Calculated properties

compound, symmetry, method, Sommerfeld coefficient [mJ/(mol K²)], experimental value
NbO, Pm-3m, PBEsol with the coupling to phonons, 2.66, Sommerfeld coefficient = 2.48 mJ/(mol K²) (ordered defect NaCl)
LaMg₂, #194, PBEsol with the coupling to phonons, 18.88, LaMg2 (Fd-3m): Sommerfeld coefficient = 12.69 mJ/(mol K²)